DFT results

| Crystal | Symmetry | Method | Result |
|---|---|---|---|
| Ho6Bi2ON | Fm-3m | r²SCAN | average volume per atom 21.6 Å³/atom |
| InBN2 | P-4m2 | GGA-PBEsol | electron band mass 0.16 m₀ |
| PbWO4 | #141 | r²SCAN+rVV10 | magnetization M 0.00 Bohr magnetons per atom |
| NaNi2Te3 | #166 | r²SCAN | magnetization M 0.00 Bohr magnetons per atom |